Task: estimate the r2SCAN meta-GGA result for a (110)-oriented surface of Fe3Ga4 in C2/m (terminated by a half-occupied layer of Fe over a half-occupied layer of Fe and Ga).
Answer: outer atoms move out from slab middle (Fe) -1.72 Å

Q: What does r2SCAN meta-GGA give for a (100)-oriented surface of LiCaSb in Pnma (terminated by Ca over Li)?
A: The outer atoms move out from slab middle (Ca) is -0.35 Å.

Task: estimate the r2SCAN+rVV10 result for the (100) surface of Po in Pm-3m (ending in Po over Po).
Answer: outer atoms move out from slab middle (Po) -0.09 Å

Q: What does r2SCAN meta-GGA give for a (0001)-oriented surface of Zr6ON in R-3 (terminated by a half-occupied layer of O over 3 Zr)?
A: The outer atoms move out from slab middle (O) is -0.32 Å.

Task: estimate the r2SCAN meta-GGA result for a (111)-oriented surface of Zr3TiO in Pm-3m (terminated by a half-occupied layer of O over Zr3Ti).
Answer: outer atoms move out from slab middle (O) -0.28 Å

Task: estimate the r2SCAN meta-GGA result for a (001)-oriented surface of Ba2La(CO3)3F in P21/m (terminated by O over C).
Answer: outer atoms move out from slab middle (O) -0.35 Å

Q: What does r2SCAN meta-GGA give for the (110) surface of Pd in Fm-3m (ending in half a plane of Pd over Pd)?
A: The outer atoms move out from slab middle (Pd) is -0.16 Å.

Task: estimate the r2SCAN meta-GGA result for a (10-11)-oriented surface of ZnB9N in R-3m (terminated by 3 B over B).
Answer: outer atoms move out from slab middle (B) -0.26 Å

Q: What does r2SCAN meta-GGA give for a (110)-oriented surface of Al8Ge in I4/mmm (terminated by a half-occupied layer of Al2Ge over 3 Al)?
A: The outer atoms move out from slab middle (Al) is -0.06 Å and the outer atoms move out from slab middle (Ge) is -0.17 Å.

Q: What does r2SCAN meta-GGA give for a (112)-oriented surface of La3Pt2Si2N3 in I4/mmm (terminated by Si over LaN)?
A: The outer atoms move out from slab middle (Si) is 0.03 Å.

Task: estimate the r2SCAN meta-GGA result for a (10-12)-oriented surface of BaTiV2O8 in P-3m1 (terminated by O over O).
Answer: outer atoms move out from slab middle (O) -0.42 Å

Task: estimate the r2SCAN meta-GGA result for a (201)-oriented surface of HfZr4TiSi4 in P4/m (terminated by 2 Si over 2 Zr).
Answer: outer atoms move out from slab middle (Si) 0.01 Å

Q: What does r2SCAN+rVV10 give for a (010)-oriented surface of GeSe2F5 in C2/m (terminated by GeSe2F5 over GeSe2F5)?
A: The outer atoms move out from slab middle (Se) is -0.25 Å and the outer atoms move out from slab middle (Ge) is 0.13 Å.

Task: estimate the r2SCAN meta-GGA result for the (0001) surface of Cu2NiMn3O8 in R-3m (ending in half a plane of Ni over Cu).
Answer: outer atoms move out from slab middle (Ni) -0.16 Å

Q: What does r2SCAN meta-GGA give for the (010) surface of La2CoIrO6 in P21/c (ending in half a plane of O over half a plane of O and La)?
A: The outer atoms move out from slab middle (O) is -0.21 Å.

Q: What does r2SCAN meta-GGA give for a (14-50)-oriented surface of Y3ScO6 in R-3 (terminated by O over Y3O5)?
A: The outer atoms move out from slab middle (O) is -0.09 Å.